Calculated properties

NaGdIn11Al3F24 in #65 | DFT (r2SCAN) (remark: the magnetic order is undecided) | largest atomic moment 6.83 μB | magnetisation 0.11 T
Zr2Cr3Si5 in #15 | DFT (r2SCAN) | largest atomic moment 1.81 μB | magnetisation 0.00 T | size of the spin polarisation at Fermi level 0.00 % | lead of parallel spins over the best other order -40 meV per magnetic atom
CuMg4O5 in #2 | r2SCAN+U | largest atomic moment 0.70 μB | magnetisation 0.00 T | lead of parallel spins over the best other order -1 meV per magnetic atom
La12NiBi6Se5 in #12 | DFT (r2SCAN) (remark: the magnetic order is undecided) | largest atomic moment 0.19 μB | magnetisation 0.00 T | size of the spin polarisation at Fermi level 0.00 % | lead of parallel spins over the best other order -1 meV per magnetic atom